When a WSeTe/WTeS heterobilayer is calculated with r2SCAN+rVV10 with HSE06 band edges, the electron barrier from the lower sheet into the upper is 1.126 eV.

We ran r2SCAN+rVV10 with HSE06 band edges on a ZrNI/MoSSe heterobilayer and found that its electron barrier from the lower sheet into the upper is -0.582 eV.

We ran r2SCAN+rVV10 with HSE06 band edges on a Mo0.25W0.75Te2/WSSe heterobilayer and found that its electron barrier from the lower sheet into the upper is -0.295 eV.

We ran r2SCAN+rVV10 with HSE06 band edges on a Mo0.75W0.25Se2/MoS2 heterobilayer and found that its electron barrier from the lower sheet into the upper is 0.389 eV.

We ran r2SCAN+rVV10 with HSE06 band edges on a ZrNI/GeH heterobilayer and found that its electron barrier from the lower sheet into the upper is -1.05 eV.

When MoTe2 on InSe is calculated with r2SCAN+rVV10 with HSE06 band edges, the electron barrier from the lower sheet into the upper is 0.290 eV.

We ran r2SCAN+rVV10 with HSE06 band edges on PtTeS on PbI2 and found that its electron barrier from the lower sheet into the upper is -0.947 eV.

When a SnSe2/SnSb2Te4 heterobilayer is calculated with r2SCAN+rVV10 with HSE06 band edges (remark: unreliable, as it has next to no gap), the electron barrier from the lower sheet into the upper is -0.454 eV.

When a PtSeS/WSSe heterobilayer is calculated with r2SCAN+rVV10 with HSE06 band edges, the electron barrier from the lower sheet into the upper is -1.189 eV.

When WSTe on phosphorene is calculated with r2SCAN+rVV10 with HSE06 band edges, the electron barrier from the lower sheet into the upper is 0.785 eV.

We ran r2SCAN+rVV10 with HSE06 band edges on GeI2 on PbI2 and found that its electron barrier from the lower sheet into the upper is 0.657 eV.

When a Mo0.5W0.5Te2/WSSe heterobilayer is calculated with r2SCAN+rVV10 with HSE06 band edges, the electron barrier from the lower sheet into the upper is -0.321 eV.

We ran r2SCAN+rVV10 with HSE06 band edges on a Mo0.5W0.5Se2/ZrNCl heterobilayer and found that its electron barrier from the lower sheet into the upper is 0.922 eV.

When Mo0.5W0.5S2 on HfSeS is calculated with r2SCAN+rVV10 with HSE06 band edges, the electron barrier from the lower sheet into the upper is 0.699 eV.

We ran r2SCAN+rVV10 with HSE06 band edges on a SnSe2/HfNCl heterobilayer and found that its electron barrier from the lower sheet into the upper is -0.964 eV.

When a WSSe/phosphorene heterobilayer is calculated with r2SCAN+rVV10 with HSE06 band edges, the electron barrier from the lower sheet into the upper is 0.477 eV.

We ran r2SCAN+rVV10 with HSE06 band edges on a Mo0.25W0.75S2/MoTeS heterobilayer and found that its electron barrier from the lower sheet into the upper is 0.794 eV.

When a Mo0.75W0.25Se2/ZrS2 heterobilayer is calculated with r2SCAN+rVV10 with HSE06 band edges, the electron barrier from the lower sheet into the upper is 1.19 eV.

When ZrS2 on SnSe2 is calculated with r2SCAN+rVV10 with HSE06 band edges, the electron barrier from the lower sheet into the upper is 0.073 eV.

We ran r2SCAN+rVV10 with HSE06 band edges on a LaOI/Sb2Te3 heterobilayer and found that its electron barrier from the lower sheet into the upper is 1.95 eV.

We ran r2SCAN+rVV10 with HSE06 band edges on an In2Se3-oct/HfS3 heterobilayer and found that its electron barrier from the lower sheet into the upper is -0.737 eV.

We ran r2SCAN+rVV10 with HSE06 band edges on a LaOCl/MoTeSe heterobilayer and found that its electron barrier from the lower sheet into the upper is 2.01 eV.

When PtSe2 on SnSe is calculated with r2SCAN+rVV10 with HSE06 band edges, the electron barrier from the lower sheet into the upper is -0.649 eV.

When an In2Se3-tet/SnS heterobilayer is calculated with r2SCAN+rVV10 with HSE06 band edges, the electron barrier from the lower sheet into the upper is -1.00 eV.